MgMoN2 (P63/mmc) by r2SCAN meta-GGA => bulk elastic modulus 264 GPa
orthorhombic Ni2CoSe2 (Ibam) by r2SCAN meta-GGA => plasma frequency 2.23 eV, RMS Fermi velocity 2.76 ×10⁵ m/s, figure of merit ρ_0λ 29.5 ×10⁻¹⁶ Ω m², plasma frequency along the direction where it is lowest 1.06 eV, maximum Drude plasma frequency 2.71 eV, product of resistivity and electron mean free path along the most favourable axis 20.8 ×10⁻¹⁶ Ω m²
Cu2CdSnTe3.6Se0.4 (I-42m), randomly mixed alloy by r2SCAN+rVV10 => E_mix 4.5 meV atom⁻¹, regular solution parameter Ω 0.100 eV per shared site, crystal density 6.05 g/cm^3, V/V_Vegard − 1 0.0 %
tetragonal CdGeN2 (I-42d), free holes by HSE06+SOC => thermoelectric power (TEP) at 300 K with doping of 1e+18 per cubic centimetre 634 μV/K, thermoelectric power (TEP) at 300 K with doping of 1e+19 per cubic centimetre 441 μV/K, thermoelectric power (TEP) at 300 K with doping of 1e+20 per cubic centimetre 275 μV/K, thermoelectric power (TEP) at 300 K with doping of 1e+21 per cubic centimetre 152 μV/K